DFT results

* YScCu2Te4 (P2/m): N12 conventional cell volume (Z = 1) 207.3 Å³
* CuSi2P3 (#156): DFT-PBE conventional cell volume (Z = 1) 110.7 Å³, volume per atom 18.45 Å³
* Zr4CN2O (P2/m): DFT (r2SCAN) conventional cell volume (Z = 1) 98.77 Å³, volume per atom 12.35 Å³
* BiSrBaF (#129): PBEsol+D3 conventional cell volume (Z = 2) 245.0 Å³, volume per atom 30.63 Å³
* BiCs2Te3 (#63): r2SCAN+rVV10 conventional cell volume 1099 Å³, number of atoms in the cell 24
* RhAgCs2Cl6 (#225): PET-OMat-S (machine-learned potential) conventional cell volume (40 atoms) 1099 Å³
* SnTi3 (#223): PET-OMAD-S (machine-learned potential) conventional cell volume (Z = 2) 138.2 Å³
* Si3C (#115): DFT-PBEsol conventional cell volume 58.31 Å³, number of formula units Z 1
* ScBiAl2O6 (R3): MACE-MPA-0 (machine-learned potential) conventional cell volume (hexagonal axes, Z = 3) 324.2 Å³
* InAgCd2S4 (#8): hybrid DFT (HSE06) conventional cell volume (Z = 2) 403.4 Å³
* CdTe (R3m): DFT (r2SCAN) conventional cell volume (hexagonal axes, Z = 15) 1058 Å³
* Ir2ZrSc (#123): DFT (LDA) conventional cell volume (Z = 1) 65.66 Å³, volume per atom 16.42 Å³
* GaLiNaH2 (#107): PET-OMat-S (machine-learned potential) conventional cell volume (Z = 2) 130.3 Å³
* NbZrSr2Rb4O7N (#1): r2SCAN+rVV10 conventional cell volume (Z = 1) 329.9 Å³, volume per atom 20.62 Å³
* VWSe2Te2 (#156): vdW-DF-C09 conventional cell volume 134.5 Å³, number of formula units Z 1, volume per atom 22.41 Å³
* Mg3As2 (#224): PET-OMat-S (machine-learned potential) conventional cell volume 240.7 Å³, number of atoms in the cell 10
* AlTi2 (#139): DFT (r2SCAN) conventional cell volume (6 atoms) 99.42 Å³, volume per atom 16.57 Å³
* GaV3N (#63): DFT-PBEsol conventional cell volume 231.6 Å³, number of atoms in the cell 20
* La4Al3FeO12 (Im-3m): DFT-PBE conventional cell volume 443.9 Å³, number of atoms in the cell 40
* Ag4Al3GaTe8 (P1): PET-OMat-S (machine-learned potential) conventional cell volume 495.8 Å³, number of formula units Z 1
* MgCa4Te3S2 (#44): SevenNet-0 (machine-learned potential) conventional cell volume (Z = 2) 562.8 Å³
* AuCuCa2Sb2 (#6): DFT (r2SCAN) conventional cell volume (Z = 4) 586.1 Å³, volume per atom 24.42 Å³
* Zr5BaN7 (#63): DFT (r2SCAN) conventional cell volume (52 atoms) 709.8 Å³
* CoFeTiGe (#216): DFT (r2SCAN) conventional cell volume (Z = 4) 195.7 Å³
* VTaC (#156): RPBE conventional cell volume 38.22 Å³, number of formula units Z 1
* Al5P3AsSb (#160): DFT-PBEsol (remark: doubtful: it relaxed to a cell whose proportions differ from the given one's by over 8%) conventional cell volume (hexagonal axes) 676.2 Å³, number of formula units Z 3
* Pu2Pt2Ge (P4/mbm): DFT-PBEsol (remark: not the ground state) conventional cell volume 204.4 Å³, number of formula units Z 2
* ordered Sn0.5Si0.5O2 (#65): MACE-MPA-0+D3(BJ) (machine-learned potential) conventional cell volume (12 atoms) 120.6 Å³
* PtPdSi2 (Pmn21): DFT (LDA) conventional cell volume (8 atoms) 116.4 Å³
* zinc-blende GaP (F-43m): DFT-PBE conventional cell volume 166.7 Å³, number of formula units Z 4, volume per atom 20.84 Å³
* RuInAs (#189): DFT-PBEsol conventional cell volume (Z = 3) 154.5 Å³
* Ga3AlY4O12 (#2): DFT-PBEsol conventional cell volume (20 atoms) 215.0 Å³